DFT results

optB88-vdW predicts that NbVAu2 (space group P4/mmm) has a cell volume (4 atoms) of 66.54 Å³ and a volume per atom of 16.63 Å³. r2SCAN meta-GGA gives IrCoYGe₂ (space group I4̄m2, No. 119) a cell volume (10 atoms) of 167.1 Å³ and a volume per atom of 16.71 Å³.